DFT results

Dy2Ti2O7 in P21
functional: r2SCAN with the gap of HSE06, with independent particles
k (film, λ = 193 nm): 1.24
thin-film refractive index (n) at λ = 193 nm: 2.38